| Crystal | Space group | Functional | Remark | Result |
|---|---|---|---|---|
| BiGa2IrO8 | Cmmm | r2SCAN | - | gap slope with pressure -1.9 meV/GPa; theoretical gap slope with log volume 0.38 eV; theoretical least direct gap slope with log volume 0.23 eV; log moment slope with log volume 0.26; hydrostatic bulk modulus 196 GPa |
| half-Heusler YNiBi | F-43m | r2SCAN | - | gap slope with pressure 3.8 meV/GPa; theoretical gap slope with log volume -0.33 eV; theoretical least direct gap slope with log volume -8.27 eV; hydrostatic bulk modulus 87.6 GPa |
| Mg7Sn2Bi2 | Cmmm | r2SCAN | - | gap slope with pressure -53.3 meV/GPa; theoretical gap slope with log volume 1.79 eV; theoretical least direct gap slope with log volume 0.81 eV; hydrostatic bulk modulus 33.6 GPa |
| Ba2ScRuO6 | Fm-3m | r2SCAN | - | gap slope with pressure -10.0 meV/GPa; theoretical gap slope with log volume 1.60 eV; theoretical least direct gap slope with log volume 1.36 eV; log moment slope with log volume 0.18; hydrostatic bulk modulus 161 GPa |
| Ca3Ga2Si3O12 | Ia-3d | r2SCAN | - | gap slope with pressure 56.3 meV/GPa; theoretical gap slope with log volume -9.23 eV; theoretical least direct gap slope with log volume -9.23 eV; hydrostatic bulk modulus 164 GPa |
| MgTi2NiIr2Al2 | P-4m2 | r2SCAN | - | gap slope with pressure 5.6 meV/GPa; theoretical gap slope with log volume -1.01 eV; theoretical least direct gap slope with log volume -1.01 eV; log moment slope with log volume 0.41; hydrostatic bulk modulus 181 GPa |
| CoZr2S4 | Cm | r2SCAN | - | gap slope with pressure -3.6 meV/GPa; theoretical gap slope with log volume 0.24 eV; theoretical least direct gap slope with log volume 2.19 eV; log moment slope with log volume 1.91; hydrostatic bulk modulus 67.6 GPa |
| ThTe3 | P2_1/m | r2SCAN+rVV10 | - | gap slope with pressure -194 meV/GPa; theoretical gap slope with log volume 4.96 eV; theoretical least direct gap slope with log volume 4.89 eV; hydrostatic bulk modulus 25.6 GPa |
| LaScO3 | R-3c | r2SCAN | - | gap slope with pressure 5.4 meV/GPa; theoretical gap slope with log volume -0.88 eV; theoretical least direct gap slope with log volume -0.88 eV; hydrostatic bulk modulus 162 GPa |
| CuP2Se | Pbca | r2SCAN+rVV10 | - | gap slope with pressure -31.3 meV/GPa; theoretical gap slope with log volume 1.35 eV; theoretical least direct gap slope with log volume 1.46 eV; hydrostatic bulk modulus 43.2 GPa |
| MgSn2F6 | P21/c | r2SCAN | - | gap slope with pressure -110 meV/GPa; theoretical gap slope with log volume 0.99 eV; theoretical least direct gap slope with log volume 0.26 eV; hydrostatic bulk modulus 9.0 GPa |
| InF3 | R-3c | r2SCAN | - | gap slope with pressure 42.7 meV/GPa; theoretical gap slope with log volume -0.67 eV; theoretical least direct gap slope with log volume -0.26 eV; hydrostatic bulk modulus 15.6 GPa |
| NdMnO3 | Pnma | r2SCAN+U | 4f levels left out; 4f moments left out | gap slope with pressure -57.9 meV/GPa; theoretical gap slope with log volume 8.50 eV; theoretical least direct gap slope with log volume 8.09 eV; log moment slope with log volume 0.15; hydrostatic bulk modulus 147 GPa |
| BiAl(BO3)2 | C2 | r2SCAN | - | gap slope with pressure -41.5 meV/GPa; theoretical gap slope with log volume 0.50 eV; theoretical least direct gap slope with log volume -1.36 eV; hydrostatic bulk modulus 12.0 GPa |
| BaBiO2F | P2_1/m | r2SCAN | - | gap slope with pressure -70.3 meV/GPa; theoretical gap slope with log volume 2.05 eV; theoretical least direct gap slope with log volume 1.16 eV; hydrostatic bulk modulus 29.2 GPa |
| MgMnCl6 | C2 | r2SCAN+U+rVV10 | - | gap slope with pressure -95.5 meV/GPa; theoretical gap slope with log volume 1.68 eV; theoretical least direct gap slope with log volume 0.75 eV; log moment slope with log volume 0.16; hydrostatic bulk modulus 17.6 GPa |